RbLiFBr in R3m by GGA-PBEsol => unit-cell volume (hexagonal axes, Z = 3) 264.0 Å³
stannite-type copper magnesium tin sulfide by HSE => unit-cell volume 334.4 Å³, number of formula units Z 2
GaPO4 in C2221 by MACE-MPA-0 (machine-learned potential) => unit-cell volume 373.0 Å³, number of formula units Z 4
MgHfF6 in R-3 by r²SCAN => unit-cell volume (hexagonal axes) 360.7 Å³, number of formula units Z 3
tetragonal Mg2Sc2Cu4B in I4/mmm, tetragonal by GGA-PBEsol => unit-cell volume (Z = 2) 269.6 Å³
rhombohedral In2NSb in R3m, rhombohedral by PET-OMat-S (machine-learned potential) => unit-cell volume (hexagonal axes, Z = 6) 560.8 Å³
monoclinic SrPb2O2I2 in C2/m, monoclinic by optB88-vdW => unit-cell volume (Z = 2) 420.8 Å³
PrGeO in R-3m by r2SCAN+rVV10 => unit-cell volume (hexagonal axes) 352.3 Å³, number of atoms in the cell 18